According to r²SCAN + spin-orbit coupling, free holes in alumotantite (AlTaO4) has a thermoelectric power (TEP) at room temperature with doping of 1e+18 per cubic centimetre of 658 μV K⁻¹, a thermoelectric power (TEP) at room temperature with doping of 1e+19 per cubic centimetre of 460 μV K⁻¹, a thermoelectric power (TEP) at room temperature with doping of 1e+20 per cubic centimetre of 268 μV K⁻¹ and a thermoelectric power (TEP) at room temperature with doping of 1e+21 per cubic centimetre of 109 μV K⁻¹.
At the HSE06 + spin-orbit coupling level, free holes in Mg9Si5 (space group P6_3/m, No. 176) shows a thermoelectric power (TEP) at room temperature with doping of 1e+18 per cubic centimetre of 302 μV K⁻¹, a thermoelectric power (TEP) at room temperature with doping of 1e+19 per cubic centimetre of 200 μV K⁻¹, a thermoelectric power (TEP) at room temperature with doping of 1e+20 per cubic centimetre of 69 μV K⁻¹ and a thermoelectric power (TEP) at room temperature with doping of 1e+21 per cubic centimetre of 47 μV K⁻¹.
At the r²SCAN + spin-orbit coupling level, free holes in BaInAlF6 (space group P3m1, No. 156) shows a thermoelectric power (TEP) at room temperature with doping of 1e+18 per cubic centimetre of 698 μV K⁻¹, a thermoelectric power (TEP) at room temperature with doping of 1e+19 per cubic centimetre of 501 μV K⁻¹, a thermoelectric power (TEP) at room temperature with doping of 1e+20 per cubic centimetre of 306 μV K⁻¹ and a thermoelectric power (TEP) at room temperature with doping of 1e+21 per cubic centimetre of 138 μV K⁻¹.
According to r²SCAN + spin-orbit coupling, electrons in In2AsP (space group P-4m2) (remark: The undoped crystal's own electrons and holes change the coefficient by 10 μV/K or more up to 10¹⁸ per cm³ at 900 K, and the second set's often at heavier doping and lower temperature too. Those values hang on the gap, and on giving electrons and holes the same relaxation time. r2SCAN usually makes a gap too narrow. HSE06 gives these bands a gap of 0.81 eV) has a thermoelectric power (TEP) at room temperature with doping of 1e+18 per cubic centimetre of -126 μV K⁻¹ and a thermoelectric power (TEP) at room temperature with doping of 1e+19 per cubic centimetre of -41 μV K⁻¹.
According to HSE06 + spin-orbit coupling, conduction-band electrons in C3H8CaNO7P (space group P2_1, No. 4) has a thermoelectric power (TEP) at room temperature with doping of 1e+18 per cubic centimetre of -634 μV K⁻¹, a thermoelectric power (TEP) at room temperature with doping of 1e+19 per cubic centimetre of -436 μV K⁻¹, a thermoelectric power (TEP) at room temperature with doping of 1e+20 per cubic centimetre of -242 μV K⁻¹ and a thermoelectric power (TEP) at room temperature with doping of 1e+21 per cubic centimetre of -80 μV K⁻¹.
At the HSE06 + spin-orbit coupling level, conduction-band electrons in Ag2GeTe3 (space group Cmc2_1, No. 36) shows a thermoelectric power (TEP) at room temperature with doping of 1e+18 per cubic centimetre of -195 μV K⁻¹, a thermoelectric power (TEP) at room temperature with doping of 1e+19 per cubic centimetre of -99 μV K⁻¹, a thermoelectric power (TEP) at room temperature with doping of 1e+20 per cubic centimetre of -99 μV K⁻¹ and a thermoelectric power (TEP) at room temperature with doping of 1e+21 per cubic centimetre of -39 μV K⁻¹.
According to r²SCAN + spin-orbit coupling, free holes in BiInTe2 (space group R3m, No. 160) (remark: The undoped crystal's own electrons and holes change the coefficient by 10 μV/K or more up to 10²⁰ per cm³ at 300 K, up to 10²⁰ at 600 K and up to 10²⁰ at 900 K, and the second set's often at heavier doping and lower temperature too. Those values hang on the overlap, and on giving electrons and holes the same relaxation time. r2SCAN can close a real gap. HSE06 gives these bands no gap) has a thermoelectric power (TEP) at room temperature with doping of 1e+18 per cubic centimetre of 10 μV K⁻¹, a thermoelectric power (TEP) at room temperature with doping of 1e+19 per cubic centimetre of 16 μV K⁻¹, a thermoelectric power (TEP) at room temperature with doping of 1e+20 per cubic centimetre of 61 μV K⁻¹ and a thermoelectric power (TEP) at room temperature with doping of 1e+21 per cubic centimetre of 35 μV K⁻¹.
According to r²SCAN + spin-orbit coupling, conduction-band electrons in Na3BeAlSi2O8 (space group P2_12_12, No. 18) has a thermoelectric power (TEP) at room temperature with doping of 1e+18 per cubic centimetre of -403 μV K⁻¹, a thermoelectric power (TEP) at room temperature with doping of 1e+19 per cubic centimetre of -213 μV K⁻¹ and a thermoelectric power (TEP) at room temperature with doping of 1e+20 per cubic centimetre of -68 μV K⁻¹.
At the HSE06 + spin-orbit coupling level, holes in Sr2IrTaO6 (space group C2/m) shows a thermoelectric power (TEP) at room temperature with doping of 1e+18 per cubic centimetre of 728 μV K⁻¹, a thermoelectric power (TEP) at room temperature with doping of 1e+19 per cubic centimetre of 530 μV K⁻¹, a thermoelectric power (TEP) at room temperature with doping of 1e+20 per cubic centimetre of 333 μV K⁻¹ and a thermoelectric power (TEP) at room temperature with doping of 1e+21 per cubic centimetre of 151 μV K⁻¹.
According to HSE06, conduction-band electrons in LiErGe (space group P-62m, No. 189) has a thermoelectric power (TEP) at room temperature with doping of 1e+18 per cubic centimetre of -31 μV K⁻¹, a thermoelectric power (TEP) at room temperature with doping of 1e+19 per cubic centimetre of -32 μV K⁻¹, a thermoelectric power (TEP) at room temperature with doping of 1e+20 per cubic centimetre of -35 μV K⁻¹ and a thermoelectric power (TEP) at room temperature with doping of 1e+21 per cubic centimetre of -13 μV K⁻¹.
According to r²SCAN + spin-orbit coupling, free holes in Ca4SnS5 (space group I4, No. 79) has a thermoelectric power (TEP) at room temperature with doping of 1e+18 per cubic centimetre of 613 μV K⁻¹, a thermoelectric power (TEP) at room temperature with doping of 1e+19 per cubic centimetre of 414 μV K⁻¹, a thermoelectric power (TEP) at room temperature with doping of 1e+20 per cubic centimetre of 215 μV K⁻¹ and a thermoelectric power (TEP) at room temperature with doping of 1e+21 per cubic centimetre of 23 μV K⁻¹.
According to r²SCAN + spin-orbit coupling, conduction-band electrons in monoclinic AgSbS2 (space group C2/c, No. 15) has a thermoelectric power (TEP) at room temperature with doping of 1e+18 per cubic centimetre of -526 μV K⁻¹, a thermoelectric power (TEP) at room temperature with doping of 1e+19 per cubic centimetre of -330 μV K⁻¹ and a thermoelectric power (TEP) at room temperature with doping of 1e+20 per cubic centimetre of -152 μV K⁻¹.
At the r²SCAN + spin-orbit coupling level, conduction-band electrons in BaLa2PtO5 (space group P4/mbm, No. 127) shows a thermoelectric power (TEP) at room temperature with doping of 1e+18 per cubic centimetre of -516 μV K⁻¹, a thermoelectric power (TEP) at room temperature with doping of 1e+19 per cubic centimetre of -320 μV K⁻¹, a thermoelectric power (TEP) at room temperature with doping of 1e+20 per cubic centimetre of -142 μV K⁻¹ and a thermoelectric power (TEP) at room temperature with doping of 1e+21 per cubic centimetre of -37 μV K⁻¹.
According to r²SCAN + spin-orbit coupling, free holes in zircon-type CaCrO4 has a thermoelectric power (TEP) at room temperature with doping of 1e+18 per cubic centimetre of 725 μV K⁻¹, a thermoelectric power (TEP) at room temperature with doping of 1e+19 per cubic centimetre of 527 μV K⁻¹, a thermoelectric power (TEP) at room temperature with doping of 1e+20 per cubic centimetre of 331 μV K⁻¹ and a thermoelectric power (TEP) at room temperature with doping of 1e+21 per cubic centimetre of 155 μV K⁻¹.
At the HSE06 + spin-orbit coupling level, conduction-band electrons in NaCaSiO3(OH) (space group P2_1, No. 4) shows a thermoelectric power (TEP) at room temperature with doping of 1e+18 per cubic centimetre of -395 μV K⁻¹, a thermoelectric power (TEP) at room temperature with doping of 1e+19 per cubic centimetre of -205 μV K⁻¹ and a thermoelectric power (TEP) at room temperature with doping of 1e+20 per cubic centimetre of -65 μV K⁻¹.
At the HSE06 + spin-orbit coupling level, electrons in PbHfS3 (space group Pnma) shows a thermoelectric power (TEP) at room temperature with doping of 1e+18 per cubic centimetre of -551 μV K⁻¹, a thermoelectric power (TEP) at room temperature with doping of 1e+19 per cubic centimetre of -352 μV K⁻¹, a thermoelectric power (TEP) at room temperature with doping of 1e+20 per cubic centimetre of -158 μV K⁻¹ and a thermoelectric power (TEP) at room temperature with doping of 1e+21 per cubic centimetre of -51 μV K⁻¹.
At the HSE06 + spin-orbit coupling level, conduction-band electrons in BaAu2(SO4)4 (space group C2/m, No. 12) (remark: The electrons are so heavy that they may hop rather than move in bands, which the calculation assumes) shows a thermoelectric power (TEP) at room temperature with doping of 1e+18 per cubic centimetre of -749 μV K⁻¹, a thermoelectric power (TEP) at room temperature with doping of 1e+19 per cubic centimetre of -551 μV K⁻¹, a thermoelectric power (TEP) at room temperature with doping of 1e+20 per cubic centimetre of -351 μV K⁻¹ and a thermoelectric power (TEP) at room temperature with doping of 1e+21 per cubic centimetre of -142 μV K⁻¹.
At the r²SCAN + spin-orbit coupling level, free holes in Ga2AlN3 (space group Imm2, No. 44) shows a thermoelectric power (TEP) at room temperature with doping of 1e+18 per cubic centimetre of 618 μV K⁻¹, a thermoelectric power (TEP) at room temperature with doping of 1e+19 per cubic centimetre of 422 μV K⁻¹, a thermoelectric power (TEP) at room temperature with doping of 1e+20 per cubic centimetre of 243 μV K⁻¹ and a thermoelectric power (TEP) at room temperature with doping of 1e+21 per cubic centimetre of 104 μV K⁻¹.
According to r²SCAN + spin-orbit coupling, holes in La3SnO6 (space group Cmc21) (remark: The undoped crystal's own electrons and holes change the coefficient by 10 μV/K or more up to 10²⁰ per cm³ at 300 K, up to 10²⁰ at 600 K and up to 10²¹ at 900 K, and the second set's often at heavier doping and lower temperature too. Those values, of which some even have their sign reversed, hang on the overlap, and on giving electrons and holes the same relaxation time. r2SCAN can close a real gap. HSE06 gives these bands no gap) has a thermoelectric power (TEP) at room temperature with doping of 1e+18 per cubic centimetre of 0 μV K⁻¹, a thermoelectric power (TEP) at room temperature with doping of 1e+19 per cubic centimetre of 2 μV K⁻¹, a thermoelectric power (TEP) at room temperature with doping of 1e+20 per cubic centimetre of 14 μV K⁻¹ and a thermoelectric power (TEP) at room temperature with doping of 1e+21 per cubic centimetre of -1 μV K⁻¹.
At the r²SCAN + spin-orbit coupling level, conduction-band electrons in Ba6ZrO8 (space group Fm-3m, No. 225) shows a thermoelectric power (TEP) at room temperature with doping of 1e+18 per cubic centimetre of -453 μV K⁻¹, a thermoelectric power (TEP) at room temperature with doping of 1e+19 per cubic centimetre of -260 μV K⁻¹, a thermoelectric power (TEP) at room temperature with doping of 1e+20 per cubic centimetre of -113 μV K⁻¹ and a thermoelectric power (TEP) at room temperature with doping of 1e+21 per cubic centimetre of -57 μV K⁻¹.
At the HSE06 + spin-orbit coupling level, electrons in PbSO4 (space group Pnma) shows a thermoelectric power (TEP) at room temperature with doping of 1e+18 per cubic centimetre of -666 μV K⁻¹, a thermoelectric power (TEP) at room temperature with doping of 1e+19 per cubic centimetre of -468 μV K⁻¹, a thermoelectric power (TEP) at room temperature with doping of 1e+20 per cubic centimetre of -277 μV K⁻¹ and a thermoelectric power (TEP) at room temperature with doping of 1e+21 per cubic centimetre of -110 μV K⁻¹.
According to r²SCAN + spin-orbit coupling, conduction-band electrons in BaGaAlSe4 (space group P4/nbm, No. 125) has a thermoelectric power (TEP) at room temperature with doping of 1e+18 per cubic centimetre of -358 μV K⁻¹, a thermoelectric power (TEP) at room temperature with doping of 1e+19 per cubic centimetre of -173 μV K⁻¹ and a thermoelectric power (TEP) at room temperature with doping of 1e+20 per cubic centimetre of -49 μV K⁻¹.
At the r²SCAN + spin-orbit coupling level, conduction-band electrons in PdSb2S4 (space group P2_1/c, No. 14) (remark: The undoped crystal's own electrons and holes change the coefficient by 10 μV/K or more up to 10¹⁹ per cm³ at 900 K, and the second set's often at heavier doping and lower temperature too. Those values hang on the gap, and on giving electrons and holes the same relaxation time. r2SCAN usually makes a gap too narrow. HSE06 gives these bands a gap of 1.40 eV) shows a thermoelectric power (TEP) at room temperature with doping of 1e+18 per cubic centimetre of -594 μV K⁻¹, a thermoelectric power (TEP) at room temperature with doping of 1e+19 per cubic centimetre of -397 μV K⁻¹, a thermoelectric power (TEP) at room temperature with doping of 1e+20 per cubic centimetre of -212 μV K⁻¹ and a thermoelectric power (TEP) at room temperature with doping of 1e+21 per cubic centimetre of -86 μV K⁻¹.
According to HSE06 + spin-orbit coupling, conduction-band electrons in Rb2LiAlBi2 (space group Ibam, No. 72) has a thermoelectric power (TEP) at room temperature with doping of 1e+18 per cubic centimetre of -192 μV K⁻¹, a thermoelectric power (TEP) at room temperature with doping of 1e+19 per cubic centimetre of -65 μV K⁻¹, a thermoelectric power (TEP) at room temperature with doping of 1e+20 per cubic centimetre of -108 μV K⁻¹ and a thermoelectric power (TEP) at room temperature with doping of 1e+21 per cubic centimetre of -75 μV K⁻¹.
According to r²SCAN + spin-orbit coupling, holes in Ag2HgSiSe2S2 (space group C2) (remark: The undoped crystal's own electrons and holes change the coefficient by 10 μV/K or more up to 10¹⁸ per cm³ at 600 K and up to 10¹⁹ at 900 K, and the second set's often at heavier doping and lower temperature too. Those values, of which some even have their sign reversed, hang on the gap, and on giving electrons and holes the same relaxation time. r2SCAN usually makes a gap too narrow. HSE06 gives these bands a gap of 1.25 eV) has a thermoelectric power (TEP) at room temperature with doping of 1e+18 per cubic centimetre of 559 μV K⁻¹, a thermoelectric power (TEP) at room temperature with doping of 1e+19 per cubic centimetre of 363 μV K⁻¹, a thermoelectric power (TEP) at room temperature with doping of 1e+20 per cubic centimetre of 180 μV K⁻¹ and a thermoelectric power (TEP) at room temperature with doping of 1e+21 per cubic centimetre of 59 μV K⁻¹.
At the r²SCAN + spin-orbit coupling level, conduction-band electrons in Hf3TiO8 (space group I-42m, No. 121) shows a thermoelectric power (TEP) at room temperature with doping of 1e+18 per cubic centimetre of -694 μV K⁻¹, a thermoelectric power (TEP) at room temperature with doping of 1e+19 per cubic centimetre of -495 μV K⁻¹, a thermoelectric power (TEP) at room temperature with doping of 1e+20 per cubic centimetre of -297 μV K⁻¹ and a thermoelectric power (TEP) at room temperature with doping of 1e+21 per cubic centimetre of -106 μV K⁻¹.
At the r²SCAN + spin-orbit coupling level, conduction-band electrons in NaNb3O8 (space group Ibam, No. 72) shows a thermoelectric power (TEP) at room temperature with doping of 1e+18 per cubic centimetre of -607 μV K⁻¹, a thermoelectric power (TEP) at room temperature with doping of 1e+19 per cubic centimetre of -409 μV K⁻¹, a thermoelectric power (TEP) at room temperature with doping of 1e+20 per cubic centimetre of -213 μV K⁻¹ and a thermoelectric power (TEP) at room temperature with doping of 1e+21 per cubic centimetre of -60 μV K⁻¹.
According to r²SCAN + spin-orbit coupling, conduction-band electrons in chalcopyrite GaAlN2 has a thermoelectric power (TEP) at room temperature with doping of 1e+18 per cubic centimetre of -321 μV K⁻¹, a thermoelectric power (TEP) at room temperature with doping of 1e+19 per cubic centimetre of -142 μV K⁻¹ and a thermoelectric power (TEP) at room temperature with doping of 1e+20 per cubic centimetre of -38 μV K⁻¹.
At the HSE06 + spin-orbit coupling level, free holes in vacancy-ordered double perovskite Rb2TiBr6 shows a thermoelectric power (TEP) at room temperature with doping of 1e+18 per cubic centimetre of 614 μV K⁻¹, a thermoelectric power (TEP) at room temperature with doping of 1e+19 per cubic centimetre of 417 μV K⁻¹, a thermoelectric power (TEP) at room temperature with doping of 1e+20 per cubic centimetre of 234 μV K⁻¹ and a thermoelectric power (TEP) at room temperature with doping of 1e+21 per cubic centimetre of 103 μV K⁻¹.
According to HSE06 + spin-orbit coupling, conduction-band electrons in sillimanite (Al2SiO5) (space group Pnma, No. 62) has a thermoelectric power (TEP) at room temperature with doping of 1e+18 per cubic centimetre of -383 μV K⁻¹, a thermoelectric power (TEP) at room temperature with doping of 1e+19 per cubic centimetre of -194 μV K⁻¹ and a thermoelectric power (TEP) at room temperature with doping of 1e+20 per cubic centimetre of -59 μV K⁻¹.
According to r²SCAN + spin-orbit coupling, electrons in Pb2O3 (space group Cmcm) has a thermoelectric power (TEP) at room temperature with doping of 1e+18 per cubic centimetre of -408 μV K⁻¹, a thermoelectric power (TEP) at room temperature with doping of 1e+19 per cubic centimetre of -217 μV K⁻¹, a thermoelectric power (TEP) at room temperature with doping of 1e+20 per cubic centimetre of -72 μV K⁻¹ and a thermoelectric power (TEP) at room temperature with doping of 1e+21 per cubic centimetre of -24 μV K⁻¹.
At the HSE06 + spin-orbit coupling level, conduction-band electrons in RbCu2Br3 (space group Cmcm, No. 63) shows a thermoelectric power (TEP) at room temperature with doping of 1e+18 per cubic centimetre of -346 μV K⁻¹, a thermoelectric power (TEP) at room temperature with doping of 1e+19 per cubic centimetre of -163 μV K⁻¹ and a thermoelectric power (TEP) at room temperature with doping of 1e+20 per cubic centimetre of -45 μV K⁻¹.